{"formula": "BaCu2SnSe4", "sg": "Ama2", "xc": "the Wannier-Mott model (on r²SCAN's masses and permittivity)", "Wannier-Mott exciton radius [Å]": 32.1, "Wannier-Mott exciton binding energy [eV]": 0.026}
{"formula": "SnMgSe2", "sg": "R-3m, no. 166", "xc": "the Wannier-Mott model (on r²SCAN's masses and permittivity)", "Wannier-Mott exciton radius [Å]": 53.3, "Wannier-Mott exciton binding energy [eV]": 0.013}